Calculated properties

BrF5Fe2 (Imm2, No. 44)
functional: r2SCAN+rVV10
unit-cell volume (Z = 2): 233.0 Å³

CsLaHf2Se6 (cesium lanthanum hafnium selenide) (P-6m2, No. 187)
functional: DFT (PBEsol)
unit-cell volume: 262.9 Å³
number of formula units Z: 1